DFT results

NpSn3 (space group Pm-3m) | PBEsol+SOC | total spin moment: 0.00 μB per formula unit
MoSeO₄ (space group P2/m) | MS2 | net moment: 0.00 μB per formula unit